DFT results

Compound & Symmetry & Case & Method & Remark & Result \\
\hline
In2BiS4 & Imma, #74 & ε_[010] = +4.5%, uniaxial & GGA-PBEsol & - & strain energy 4.101 meV/atom; uniaxial stress (+ tensile, − compressive) 1.120 GPa \\
Zr5TiCo6 & C2/m & - & r²SCAN & - & intraband plasma frequency 2.92 eV; rms electron group velocity at E_F 3.22 ×10⁵ m/s; product of resistivity and mean free path 20.8 ×10⁻¹⁶ Ω m²; ω_p,min 1.65 eV; largest intraband plasma frequency 3.45 eV; resistivity–mean free path product along the best axis 15.2 ×10⁻¹⁶ Ω m² \\
Al2SbO6 & P42/mnm & - & r²SCAN & - & formation energy -2.35 eV/atom \\
Sr2Sn2Se3S & Cm, #8 & - & HSE & - & crystallographic density D_x 4.862 g/cc; avg. NN distance r_NN 2.818 Å; a 13.82 Å; lattice parameter b 6.103 Å; c lattice constant 6.143 Å; angle between the a and c axes of the conventional cell 116.0 deg \\
Fe4Ni5Zn & Pmmm, #47 & - & r²SCAN & the magnetic order is undecided & maximum local moment m_max 3.02 μ_B; spontaneous magnetization 1.50 T; abs(P(E_F)) 47 %; energy advantage of parallel spin alignment over the best alternative arrangement 3 meV per magnetic atom \\
Ca3Sn2O7 & Cmc21, #36 & - & r²SCAN & signs depend on the cell's orientation & r33 (ionic) -0.81 pm/V; r42 (ionic) 0.16 pm/V; r13 (ionic) 0.18 pm/V; r23 (ionic) -0.34 pm/V; r51 (ionic) 0.14 pm/V \\
a-B–Al–Si–O (19.6 at.% B, 11.2 at.% Al, 7.7 at.% Si and 61.5 at.% O) & - & - & r2SCAN+rVV10 & a learned potential made the glass & mass density ρ_m 2.24 g/cc \\
Sr(OH)2·H2O & Pmc21 & holes & HSE06 + SOC & - & Seebeck coefficient at 900 K and a carrier concentration of 1e+18 cm⁻³ 828 μV/K; Seebeck coefficient at 900 K and a carrier concentration of 1e+19 cm⁻³ 630 μV/K; Seebeck coefficient at 900 K and a carrier concentration of 1e+20 cm⁻³ 432 μV/K; Seebeck coefficient at 900 K and a carrier concentration of 1e+21 cm⁻³ 237 μV/K \\
actinium oxide iodide (AcOI) & P4/nmm, #129 & - & r2SCAN+rVV10 & - & energy above hull (E_hull) 0.0 meV/atom; cohesion energy 5.82 eV/atom; crystallographic density D_x 7.36 g/cc; DFT+SOC formation energy -3.094 eV/atom \\
HgReO3 & P-1, #2 & - & r2SCAN+rVV10 & - & formation energy -1.25 eV/atom \\
UReC2 & Pnma, #62 & - & r²SCAN & - & nearest-neighbour Re–C distance 2.11 Å; nearest-neighbour U–C distance 2.39 Å \\
I4/mcm Cr5B3(112) on C2/c LaNbO4(110) & - & - & r2SCAN+rVV10 & - & minimum atom–atom distance between film and substrate 1.85 Å; interface dipole barrier 2.35 eV \\